Computed values

Task: estimate the DFT-r2SCAN result for β-Ga2O3(100) contacted by EuSi2.
Answer: interface energy -3.87 J m-2

Task: estimate the r2SCAN+rVV10 result for C5H4ClNO2 in P2_1/c.
Answer: density of states effective mass for electrons 6.6 m₀, electron effective density of states (Nc) at 300 K 4.3e+20 cm^-3, CB1–CB2 separation 0.00 eV, hole effective mass mp* 11 m₀, density of states effective mass of holes 11 m₀ and valence-band effective DOS at 300 K 9.6e+20 cm^-3

Q: What does r2SCAN+rVV10 give for NiC6N2H4Br2 in Pmc2_1?
A: The formation energy from the elements is -0.08 eV per atom.

Task: estimate the DFT-r2SCAN result for BaNbSbO6 in P-31c.
Answer: elastic modulus c11 206 GPa, elastic modulus c12 109 GPa, elastic modulus c13 50.0 GPa, elastic modulus c33 95.1 GPa, elastic modulus c44 32.1 GPa and elastic modulus c15 16.0 GPa

Task: estimate the DFT-r2SCAN result for MgCdZnTe2Se in C2.
Answer: volume per atom 30.1 Å³ per atom

Task: estimate the PET-MAD-S 1.6 (machine-learned potential) result for CaZrHf2O7 in C2 (-1% (001) biaxial strain).
Answer: wavenumber of the lowest-lying optical phonon at the Brillouin zone centre (negative if imaginary) 23.49 1/cm

Q: What does DFT-r2SCAN give for Ag2TiTeO6 in R3 (temperature: 300 K)?
A: The median group velocity of heat-carrying phonons along the direction of lowest thermal conductivity is 2.4 km s⁻¹ and the median τph (heat carriers, lowest-κ direction) is 5.0 ps.

Q: What does DD-RSH-CAM give for Si at the Al position (SiAl) in lanthanum aluminate in Cmcm (at (x, y, z) = (0.13, 0.79, 0.25), Wyckoff 8g) (remark: further charges may be stable)?
A: The (−1/+1) charge transition level above the VBM is 7.09 eV and the (−1/+1) charge transition level below the CBM is 0.70 eV.